DFT results

According to rSCAN, hcp Mg [P6₃/mmc, #194] has a volume of the conventional unit cell (2 atoms) of 45.25 Å³.
According to DFT (PBEsol), CoF₈MgZn₂ [P-1, #2] has a unit cell volume (Z = 1) of 136.8 Å³.
At the DFT (PBEsol) level, AsO₄V [I4₁/amd, #141] shows a volume of the unit cell of 284.6 Å³ and a number of atoms in the cell of 24.
At the DFT (PBEsol) level, AlIrTaTc [P4/nmm, #129] shows a unit cell volume (Z = 2) of 117.4 Å³.
According to DFT (r2SCAN), AuPt₂Zn [I-4m2, #119] has a conventional cell volume of 123.6 Å³ and a number of formula units Z of 2.
At the r2SCAN+D3(BJ) level, Bi₂Te₅ [C2/m, #12] shows a cell volume (14 atoms) of 498.5 Å³.
At the DFT (PBE) level, Mn₄Mo₆Ru₅ [P4₂/mnm, #136] shows a unit-cell volume of 434.7 Å³, a number of formula units Z of 2 and a volume per atom of 14.49 Å³.
According to DFT (r2SCAN), In₃IrLa₆ [Pnnm, #58] has a unit cell volume (Z = 2) of 631.0 Å³.
At the r2SCAN+rVV10 level, Al₂C₄TiW₅ [P3m1, #156] shows a conventional cell volume (Z = 1) of 147.9 Å³.
At the r2SCAN+D4 level, GeSe₃Si [P2₁/c, #14] shows a unit-cell volume of 521.0 Å³ and a number of formula units Z of 4.
At the r2SCAN-L level, beta-SiZr [Cmcm, #63] shows a cell volume of 140.7 Å³, a number of formula units Z of 4 and a volume per atom of 17.59 Å³.
According to PET-OMat-S (machine-learned potential), MnP-type PtGe [Pnma] has a volume of the unit cell of 134.7 Å³ and a number of atoms in the cell of 8.
According to DFT (r2SCAN), GaLuO [R-3m, #166] has a volume of the unit cell (hexagonal axes) of 304.4 Å³ and a number of atoms in the cell of 18.
According to DFT (r2SCAN), CsPSr [R-3m, #166] has a conventional cell volume (hexagonal axes, Z = 6) of 728.5 Å³.
At the DFT (r2SCAN) level, VPdGeSi [Pmn21] shows a unit-cell volume (8 atoms) of 117.5 Å³.
According to DFT (r2SCAN), Co₂Ge₂Na [I4/mmm, #139] has a unit cell volume of 155.4 Å³, a number of formula units Z of 2 and a volume per atom of 15.54 Å³.
According to DFT (r2SCAN), BiIrSc₄ [P2₁/m, #11] has a cell volume V of 266.5 Å³ and a number of atoms in the cell of 12.
At the DFT (r2SCAN) level, Ag₄Ga₄Mg₅ [I4/m, #87] shows a conventional cell volume (26 atoms) of 492.4 Å³.
At the DFT (PBE) level, tetragonal BaTiO3 [P4mm] shows a unit-cell volume of 67.28 Å³ and a number of atoms in the cell of 5.
At the DFT (PBEsol) level, mcbirneyite (Cu₃O₈V₂) (remark: doubtful) shows a cell volume V of 152.3 Å³ and a number of atoms in the cell of 13.
At the r2SCAN+rVV10 level, La8AsP3S4 [R-3m] shows a cell volume (hexagonal axes, 48 atoms) of 1281 Å³.
At the DFT (PBEsol) level, C₃TaTi₄V [P3m1, #156] shows a unit-cell volume (Z = 1) of 112.9 Å³ and a volume per atom of 12.55 Å³.
According to DFT (PBEsol), V6TeSe [R-3] has a volume of the unit cell (hexagonal axes, 24 atoms) of 324.2 Å³ and a volume per atom of 13.51 Å³.
According to DFT (r2SCAN), KLuP₂S₆ [Fdd2, #43] has a cell volume of 2366 Å³ and a number of atoms in the cell of 80.
According to GFN1-xTB (tight binding), Co₂GeNi₂Si₃ [Pm, #6] has a unit cell volume of 103.2 Å³ and a number of formula units Z of 1.
At the DFT (r2SCAN) level, CaO₃Ti [R3m, #160] shows a unit cell volume (hexagonal axes) of 173.8 Å³ and a number of atoms in the cell of 15.
According to PET-MAD-S 1.6 (machine-learned potential), Al3InN4 [Amm2] has a conventional cell volume of 193.4 Å³ and a number of formula units Z of 2.
According to N12, Ge₂Pb₂SSeTe₂ [Pm, #6] (remark: doubtful: the cells may differ in a second way, such as a distortion that only some of them made, so their differences needn't come from the stated change) has a volume of the unit cell (8 atoms) of 225.2 Å³.
At the r2SCAN+rVV10 level, Zr2Co [I4/mcm] shows a volume of the conventional unit cell (Z = 4) of 218.3 Å³ and a volume per atom of 18.19 Å³.
At the DFT-LDA level, B₂NP [P-6m2, #187] shows a unit cell volume of 50.24 Å³ and a number of formula units Z of 1.
At the MACE-MPA-0 (machine-learned potential) level, Cl₂Sr [P4₂/mnm, #136] shows a unit cell volume of 208.7 Å³ and a number of atoms in the cell of 6.
According to r2SCAN+U, BaF₇V [P312, #149] has a unit-cell volume (Z = 1) of 129.0 Å³.